{"compound": "Au₂CsN", "space_group": "Fd-3m, no. 227", "method": "r²SCAN+rVV10", "volume of the unit cell [Å³]": 818.9, "number of atoms in the cell": 32}
{"compound": "Al₃O₃N", "space_group": "R-3m, no. 166", "method": "r2SCAN meta-GGA", "volume of the unit cell (hexagonal axes) [Å³]": 380.5, "number of atoms in the cell": 42}
{"compound": "BaGe₃S₄", "space_group": "Cmmm, no. 65", "method": "r2SCAN meta-GGA", "volume of the unit cell (16 atoms) [Å³]": 370.1, "volume per atom [Å³]": 23.13}
{"compound": "Sn₃Ti₁₀Sb₃", "space_group": "P-62m, no. 189", "method": "DFT (PBEsol)", "volume of the unit cell [Å³]": 294.6, "number of formula units Z": 1}
{"compound": "TlMgRhI6", "space_group": "P312", "method": "r2SCAN meta-GGA", "volume of the unit cell (Z = 1) [Å³]": 348.4}
{"compound": "Np₃ScRb₄S₈", "space_group": "R-3m, no. 166", "method": "r²SCAN+rVV10", "volume of the unit cell (hexagonal axes, Z = 3) [Å³]": 1319}
{"compound": "Sn₃Tl₅", "space_group": "P4/mmm, no. 123", "method": "r2SCAN meta-GGA", "volume of the unit cell (Z = 1) [Å³]": 236.2}
{"compound": "Suzuki-type Li6MgCl8", "space_group": "Fm-3m", "method": "r²SCAN+rVV10", "volume of the unit cell (60 atoms) [Å³]": 1058, "volume per atom [Å³]": 17.64}
{"compound": "Ga₂AlCu₂Sc", "space_group": "Cccm, no. 66", "method": "PET-OMat-S (machine-learned potential)", "volume of the unit cell (24 atoms) [Å³]": 379.7}
{"compound": "Hg₄CdTe₅", "space_group": "Imm2, no. 44", "method": "DFT-LDA", "volume of the unit cell [Å³]": 672.5, "number of formula units Z": 2, "volume per atom [Å³]": 33.63}
{"compound": "Zn₃Ta", "space_group": "Pm-3m, no. 221", "method": "r2SCAN meta-GGA", "volume of the unit cell (Z = 1) [Å³]": 58.72, "volume per atom [Å³]": 14.68}
{"compound": "Mg2VO4", "space_group": "Fd-3m", "method": "MACE-MPA-0 (machine-learned potential)", "volume of the unit cell (56 atoms) [Å³]": 606.4}
{"compound": "CaGa2Se2Te2", "space_group": "Cccm", "method": "PET-OMAD-S (machine-learned potential)", "volume of the unit cell [Å³]": 768.2, "number of atoms in the cell": 28}
{"compound": "NbInO₃", "space_group": "P1, no. 1", "method": "HSE06 hybrid DFT", "volume of the unit cell [Å³]": 301.0, "number of atoms in the cell": 20}
{"compound": "VWS₃Se", "space_group": "P3m1, no. 156", "method": "rVV10", "volume of the unit cell (Z = 2) [Å³]": 227.5}
{"compound": "PdSO3", "space_group": "P21/m", "method": "r²SCAN+rVV10", "volume of the unit cell [Å³]": 139.4, "number of atoms in the cell": 10}
{"compound": "ZnSn₂F₆", "space_group": "Immm, no. 71", "method": "rev-vdW-DF2", "volume of the unit cell [Å³]": 270.3, "number of formula units Z": 2}
{"compound": "ZnCo₂Si", "space_group": "Fm-3m, no. 225", "method": "DFT (PBEsol)", "volume of the unit cell (Z = 4) [Å³]": 171.0}
{"compound": "ordered TiS₁.₅Se₀.₅", "space_group": "C2/m, no. 12", "method": "rVV10", "volume of the unit cell (24 atoms) [Å³]": 488.7}
{"compound": "Mn₂InBiO₆", "space_group": "R3, no. 146", "method": "PBE+U", "volume of the unit cell (hexagonal axes) [Å³]": 372.6, "number of formula units Z": 3}
{"compound": "Al₂Fe₅Cr", "space_group": "I4/mmm, no. 139", "method": "DFT (PBEsol)", "volume of the unit cell [Å³]": 175.6, "number of atoms in the cell": 16}
{"compound": "MoNaF₄", "space_group": "I4₁md, no. 109", "method": "r2SCAN meta-GGA", "volume of the unit cell (24 atoms) [Å³]": 331.0, "volume per atom [Å³]": 13.79}
{"compound": "C2N2O6S2", "space_group": "C2/c", "method": "PET-OMat-S+D3(BJ) (machine-learned potential)", "volume of the unit cell (48 atoms) [Å³]": 640.0}
{"compound": "Sb₂O₃ (antimony sesquioxide)", "space_group": "R-3c, no. 167", "method": "r²SCAN-L", "volume of the unit cell (hexagonal axes) [Å³]": 470.6, "number of atoms in the cell": 30, "volume per atom [Å³]": 15.69}